Calculations on silicon incorporated on the arsenic sublattice (Si_As) in monoclinic titanium pyroarsenate (TiAs2O7) in C2/c (in the growth that favours it most) with r2SCAN with HSE06 band edges yield a defect formation enthalpy with the Fermi energy at midgap of 1.07 eV.